First-principles data

## O (oxygen) [P4₁2₁2]
PBEsol+D3 results
unit cell volume (8 atoms): 124.5 Å³